Simulation summary

Task: estimate the r2SCAN result for AlPt4Ni3 (I4/mmm).
Answer: volume 13.3 Å³ per atom

Q: What does SG4 give for a neutral Si vacancy (site 8 of 10) in GeSi13C2 (Cm) (32-atom cell, from the pure elements) (remark: doubtful: it includes the strain energy of another functional's geometry)?
A: The formation energy is 1.68 eV.